Simulation summary

With hybrid DFT (HSE06), we obtain for K2RuO4 (Pnma) a theoretical lowest direct bandgap of 2.66 eV.
With GW (G0W0@r2SCAN), we obtain for Sr4CoTaO8 (Cmmm) a theoretical lowest direct bandgap of 3.05 eV, a QP weight at the VBM of 0.70, a QP renormalization factor Z_CBM of 0.71, a theoretical electronic band gap Eg with SOC included of 3.03 eV and a theoretical SOC-corrected minimum direct gap of 3.03 eV.